First-principles data

| Compound | Space group | Theory | Remark | Result |
|---|---|---|---|---|
| FeNiCu | P3m1, no. 156 | PBEsol | - | cell volume V 32.83 Å³; number of atoms in the cell 3; volume per atom 10.94 Å³ |
| MgMoO4 | I41/amd | rVV10 | - | unit-cell volume (24 atoms) 307.5 Å³ |
| LiZrSb | P4/nmm | r²SCAN+rVV10 | - | cell volume V 120.5 Å³; number of atoms in the cell 6 |
| Cu₈In₇CrSe₈S₈ | C2, no. 5 | HSEsol | - | unit cell volume 1405 Å³; number of formula units Z 2 |
| Hf₃Zr₂FeSn₃ | P6₃/mcm, no. 193 | r2SCAN | - | unit cell volume 373.5 Å³; number of formula units Z 2; volume per atom 20.75 Å³ |
| Mo₃Mg | Pm3̄n, no. 223 | r²SCAN+rVV10 | - | conventional cell volume 125.7 Å³; number of formula units Z 2; volume per atom 15.72 Å³ |
| pyrite-type MgSe₂ | Pa3̄, no. 205 | r²SCAN+rVV10 | - | conventional cell volume (Z = 4) 267.0 Å³; volume per atom 22.25 Å³ |
| Ag4CoAl5 | P4/mmm | MACE-MPA-0 (machine-learned potential) | - | unit cell volume 155.5 Å³; number of formula units Z 1 |
| Hf₃FeSi₃ | Pnma, no. 62 | PBE | - | cell volume 449.4 Å³; number of formula units Z 4 |
| Mn₃W(PO₄)₆ | R3, no. 146 | r²SCAN+U | - | unit-cell volume (hexagonal axes, Z = 3) 1250 Å³ |
| alpha-germanium(II) telluride | - | r²SCAN+rVV10 | - | conventional cell volume (hexagonal axes) 163.5 Å³; number of formula units Z 3 |
| La₃₁YCTe₂₃ | P1, no. 1 | r²SCAN+rVV10 | - | unit cell volume 1740 Å³; number of atoms in the cell 56 |
| rocksalt scandium monophosphide | Fm3̄m, no. 225 | PW91 | - | cell volume V (8 atoms) 149.8 Å³ |
| orthorhombic perovskite potassium metaniobate | - | AM05 | - | conventional cell volume (Z = 2) 129.0 Å³ |
| CoPdNi₂Si₈ | Cm, no. 8 | PBEsol | - | unit cell volume (24 atoms) 323.6 Å³ |
| Zr₇Rh₆ | R3̄m, no. 166 | PBEsol | - | cell volume V (hexagonal axes) 685.0 Å³; number of atoms in the cell 39; volume per atom 17.57 Å³ |
| Fe₄CoAl₂ | R3̄m, no. 166 | r2SCAN | - | volume of the unit cell (hexagonal axes, 21 atoms) 251.6 Å³ |
| Ti3C2 | P-3m1 | HSE06 | - | unit cell volume 59.42 Å³; number of atoms in the cell 5 |
| Ta₄AsBr | P4mm, no. 99 | MACE-MPA-0 (machine-learned potential) | - | unit cell volume 132.0 Å³; number of atoms in the cell 6 |
| Ti₂Ta₂AgCu₅ | P4mm, no. 99 | EAM (force field) | doubtful: it relaxed to a cell whose proportions differ from the given one's by over 8% | unit cell volume (Z = 1) 150.3 Å³ |
| K₂HgPb₄ | I4̄2m, no. 121 | r²SCAN+rVV10 | - | volume of the unit cell 535.8 Å³; number of formula units Z 2 |
| mercury(I) tungstate (Hg₂WO₄) | I4/mmm, no. 139 | PBE | - | conventional cell volume 219.6 Å³; number of atoms in the cell 14 |
| selenium(VI) oxide (SeO₃) | Pnma, no. 62 | PBE | - | unit-cell volume (Z = 4) 167.3 Å³ |
| Mg2HgIn2Sn | Pm | PBEsol | - | cell volume V 279.4 Å³; number of atoms in the cell 12; volume per atom 23.28 Å³ |